Within r2SCAN+U, double perovskite MnNiDy2O6 is found to have a Curie temperature (Tc) without the contribution of 4f moments of 121 K, a MFA critical temperature neglecting the 4f magnetic moments of 169 K, a θCW without 4f moments of 159 K, a bandwidth of the spin-wave dispersion of 74 meV, a quadratic spin-wave dispersion coefficient of 83 meV Å² and a micromagnetic exchange constant of 1.5 pJ/m.